Simulation summary

PBEsol run on ordered Pb3MgTe0.5S0.5Se3 in No. 107 finished: unit-cell volume = 863.8 Å³, number of atoms in the cell = 32
r2SCAN+rVV10 run on SnPd2YCaLi2Sb in No. 115 finished: unit-cell volume = 151.3 Å³, number of atoms in the cell = 8